DFT results

Ga5 Mg2 [No. 139], (1 0 1) face by r2SCAN meta-GGA → electron work function 4.3 eV
Ir1 Mn5 Ti6 [No. 71] by r2SCAN with spin–orbit coupling → spin-only saturation magnetization μ₀M_s 0.23 T
Cu4 Fe1 S3 Se1 [No. 8] by MACE-MPA-0 (machine-learned potential) → bulk modulus B0 62 GPa
Tb4IrIn [F-43m] by r2SCAN meta-GGA → bulk modulus B0 69 GPa
As1 Ba1 Cu1 [No. 194] by r2SCAN+rVV10 → pressure coefficient of the highest-frequency mode 7.3 cm-1/GPa, Gruneisen parameter of the highest phonon mode 2.41, smallest Gruneisen parameter of phonon modes at 50 cm-1 and above 0.2, B0 60 GPa
Pt8 Ta1 [No. 139], (0 0 1) face, 5.9 Å thick layer by HISS → computed electronic band gap 0.0 eV
Br2 Cu1 Li4 N1 [No. 71] by r2SCAN meta-GGA → distance to the convex hull 20 meV per atom, atomisation energy per atom 3.24 eV/atom, ρ 3.20 g/cm3
C₈H₈Br₂N₄O₂Re [No. 15] by r2SCAN+rVV10 → net magnetization 0.037 T
Nb3 W13 [No. 38] by r2SCAN meta-GGA → Nb 4d partial density of states at the Fermi level per eV per Nb atom 0.33, W 5d partial density of states at the Fermi level per eV per W atom 0.29
Ba1 F8 La2 [No. 12] by r2SCAN meta-GGA → cV(298 K) 0.436 J/(g K)
As1 Ni1 P1 Zr2 [No. 194] by r2SCAN meta-GGA → unit-cell parameter a 3.794 angstrom, unit-cell edge length c 13.42 angstrom, ρ 6.893 g/cm3, average nearest-neighbor distance ⟨dNN⟩ 2.490 angstrom
Ni2 O5 Sr3 [No. 71], calculated at 300 K by r2SCAN+U → lattice thermal conductivity along the a axis within a single 100 nm grain 4.4 W/m-K, lattice thermal conductivity along the b axis within a single 100 nm grain 6.8 W/m-K, c-axis lattice thermal conductivity of a single 100 nm grain 3.1 W/m-K
La2Bi [I4/mmm], (110) surface, ending in La over LaBi and, on the other side, ending in LaBi over La by r2SCAN+rVV10 → γ_avg 0.93 J m⁻², mean tensile surface stress τ (in-plane average) 0.8 N/m
Ba5 Bi3 [No. 193], Pb_{Bi} center, site fraction 1/12 by r2SCAN meta-GGA → unit-cell parameter a 10.29 angstrom, unit-cell edge length c 7.960 angstrom, ⟨dNN⟩ (dopant site, 11-fold coordination) 3.914 angstrom, change in average atomic volume 0.237 %
C₆H₁₆Br₄Cu₂N₂ [No. 14] by r2SCAN+rVV10 → bulk modulus B0 21 GPa
In1 Mg2 Zn2 [No. 127] by r2SCAN meta-GGA → average QTAIM charge of Mg 1.51 e, average QTAIM charge of Zn -1.16 e, average QTAIM charge of In -0.71 e
ordered Sr₀.₂₅Ca₀.₇₅Te [No. 65], V_{Ca} center, Wyck. 4f, x/a = 0.25, y/b = 0.25, z/c = 0.5 by r2SCAN+rVV10 with HSE06 band edges → (1-/2-) thermodynamic transition level above the valence band edge 0.48 eV, (1-/2-) thermodynamic transition level below the conduction band edge 1.83 eV
B1 N2 Na2 Rb1 [No. 139] by PET-MAD-S 1.6 (machine-learned potential) → lowest Γ-point phonon frequency excluding acoustic modes (imaginary reported as negative) 112.2 1/cm
Na4MgNp3N8 [R-3m] by r2SCAN meta-GGA → net magnetization 0.053 T
Nd1 Ni4 Si1 [No. 65] by r2SCAN meta-GGA → E_form -0.5 eV/atom
Co4ZnGa11 [P2/m], (111) surface by r2SCAN meta-GGA (remark: on the CoGa2 side of (111), next to Co) → DFT-r2SCAN reaction barrier for H₂ dissociation from the adsorbed molecular precursor 0.08 eV, final-state energy for H₂ dissociation onto adjacent sites (r2SCAN) -0.85 eV, r²SCAN transition state energy for dissociative chemisorption of H₂ -0.80 eV
Bi4 Sb3 Te1 [No. 6] by r2SCAN+rVV10 (remark: metallic, and in good metals electrons carry most of the heat) → electronic thermal conductivity at 300 K from the Wiedemann–Franz law (r2SCAN) 7.7 W/m-K, B/G 2.79, compressional wave velocity 2.65 km s⁻¹, transverse elastic wave velocity vt 1.30 km s⁻¹, mean sound speed 1.46 km s⁻¹, characteristic Debye temperature Θ 137 K, minimum lattice thermal conductivity κ_min 0.29 W/m-K
Immm Nb₃B₄ (001) on a R3̄ MgPSe₃ (0001) substrate by r2SCAN+rVV10 → shortest interfacial contact distance 2.07 angstrom, interface dipole potential -0.724 eV
Be1 Ge4 O9 [No. 173] by HSE06 hybrid DFT → computed electronic band gap 4.0 eV